compound; space group; functional; remark; result
Ni4MnO5; C2/m; r²SCAN+U; -; total magnetic moment 0.00 μB/formula unit
AlSiTe3; P-31m; SCAN; -; total magnetization 0.00 μB per formula unit
HfV; Pm-3m; HSE06 hybrid DFT; another spin order may be lower; total spin moment 2.99 μB/formula unit
Ca2PI; R-3m; r2SCAN meta-GGA; -; magnetic moment per formula unit 0.00 μB
Y2O2Se; I4/mmm; r2SCAN meta-GGA; -; magnetic moment per formula unit 0.00 μB
Gd2TaNbO8; P2; PBEsol+SOC; another spin order may be lower; net magnetic moment 13.91 μB per formula unit
NdNiAs; P63/mmc; GGA-PBE; 4f moments left out; total spin moment per formula unit 0.00 μB
ZnNiTiO(PO4)2; Pnma; r²SCAN+U; the magnetic order is undecided; magnetic moment 2.00 μB per formula unit
Ba2VCrO5; Cc; r2SCAN meta-GGA; -; net moment per formula unit 0.00 μB
FeCrF6; R-3; r²SCAN+rVV10; -; magnetic moment 2.0 μB per formula unit
Mn3SnN; P-4m2; LAK; -; total spin moment 0.00 μB/formula unit
Nb3SBr4Cl3; P3m1; r²SCAN+rVV10; -; total magnetic moment 0.00 μB per formula unit
In2GeTe; I-42d; HSE06+D3; -; total magnetic moment 0.00 μB per formula unit
LuOs3B2; P6/mmm; r2SCAN meta-GGA; -; magnetic moment 0.00 μB/formula unit
normal spinel MnGa2O4; -; r2SCAN meta-GGA; not the ground state; total spin moment 5.00 μB per formula unit
V12NiGe3; Pmmm; r2SCAN meta-GGA; -; magnetic moment 0.00 μB/formula unit